Simulation summary

When CoF$_6$K$_2$ [Fm$\bar{3}$m, No. 225] is calculated with r²SCAN+U, the effective density of valence states at 300 K is 9.9e+20 per cm³, the distance to the next valence band of its spin is 0.01 eV and the distance to the valence top of the other spin is 0.43 eV.

When F$_{10}$PaRb$_4$ [C2/m, No. 12] is calculated with r2SCAN meta-GGA, the effective density of valence states at 300 K is 1.6e+21 per cm³, the distance to the next valence band of its spin is 0.02 eV and the distance to the valence top of the other spin is 0.00 eV.

When KNiP3O9 [R3] is calculated with r²SCAN+U, the effective density of valence states at 300 K is 1.4e+21 per cm³, the distance to the next valence band of its spin is 0.00 eV and the distance to the valence top of the other spin is 0.01 eV.

We ran r²SCAN+U on Br$_6$KNaU [P$\bar{3}$1c, No. 163] and found that its effective density of valence states at 300 K is 1.3e+21 per cm³, its distance to the next valence band of its spin is 0.00 eV and its distance to the valence top of the other spin is 0.84 eV.

When AtNaNi$_2$O$_6$ [R3, No. 146] is calculated with r²SCAN+U, the effective density of valence states at 300 K is 1.4e+21 per cm³, the distance to the next valence band of its spin is 0.00 eV and the distance to the valence top of the other spin is 0.15 eV.